We ran N12 on CrTiSi3C5 (P3m1) (+1% biaxial strain in the (0001) plane) and found that its wavenumber of the lowest-lying optical phonon at the Brillouin zone centre (negative if imaginary) is 87.77 cm^-1. When Mg2Al2S2Se3 (P-3m1) (uniaxial strain ∥ [1-100]: -4.5%) is calculated with vdW-DF-C09, the wavenumber of the lowest-lying optical phonon at the Brillouin zone centre (negative if imaginary) is 31.42 cm^-1. We ran PET-MAD-S 1.6 (machine-learned potential) on Sn2CSi (C2) and found that its wavenumber of the lowest-lying optical phonon at the Brillouin zone centre (negative if imaginary) is 41.59 cm^-1. Experiment gives unstrained CaMgC2O6 (dolomite, R-3) a thermal conductivity of 5.5 W/(m K) (polycrystal, 298 K, average over crystal orientations), a thermal conductivity of 4.7 W/(m K) (single crystal, in the basal plane, 298 K) and a thermal conductivity of 4.3 W/(m K) (single crystal, along c, 298 K). We ran r2SCAN meta-GGA on dolomite CaMgC2O6 (R-3) (uniaxial strain ∥ [0001]: +0.5%) and found that its wavenumber of the lowest-lying optical phonon at the Brillouin zone centre (negative if imaginary) is 153.0 cm^-1, its directionally averaged lattice thermal conductivity κL at 300 K is 7.597 W/(m·K), its basal-plane (⊥ c) lattice thermal conductivity at T = 300 K is 8.052 W/(m·K), its c-axis lattice thermal conductivity at 300 K is 6.685 W/(m·K) and its isotopically pure lattice thermal conductivity κ_pure at 300 K, averaged over x, y and z is 7.648 W/(m·K). When Sc3Sb (Pm-3n) is calculated with GGA-PBEsol, the wavenumber of the lowest-lying optical phonon at the Brillouin zone centre (negative if imaginary) is 88.56 cm^-1. When SrBiBS4 (C2/m) (-1.2% biaxial strain in the (100) plane) is calculated with GGA-PBEsol, the wavenumber of the lowest-lying optical phonon at the Brillouin zone centre (negative if imaginary) is 14.06 cm^-1, the ε∞ (isotropic average) is 8.017 and the directionally averaged long-wavelength refractive index is 2.831. We ran rVV10 on C4H11NO2 (P21/c) (pressure: 4.5 GPa) and found that its wavenumber of the lowest-lying optical phonon at the Brillouin zone centre (negative if imaginary) is 87.56 cm^-1. We ran PET-OMat-S (machine-learned potential) on SrMgLi2Ga2 (P-3m1) and found that its wavenumber of the lowest-lying optical phonon at the Brillouin zone centre (negative if imaginary) is 84.22 cm^-1. When TaNb3P4O4 (Cm) is calculated with GGA-PBEsol, the wavenumber of the lowest-lying optical phonon at the Brillouin zone centre (negative if imaginary) is -122.2 cm^-1. When Nb4W5 (P-3m1) is calculated with r2SCAN meta-GGA, the wavenumber of the lowest-lying optical phonon at the Brillouin zone centre (negative if imaginary) is 110.7 cm^-1. We ran r2SCAN meta-GGA on half-Heusler TaIrGe and found that its wavenumber of the lowest-lying optical phonon at the Brillouin zone centre (negative if imaginary) is 180.5 cm^-1, its ε∞ (isotropic average) is 16.47, its directionally averaged long-wavelength refractive index is 4.058 and its Δn (ne − no) is 0.000. We ran GGA-PBEsol on Cd3MgS2Te2 (R3m) and found that its wavenumber of the lowest-lying optical phonon at the Brillouin zone centre (negative if imaginary) is 23.32 cm^-1 and its basal-plane (⊥ c) lattice thermal conductivity at T = 300 K is 3.572 W/(m·K).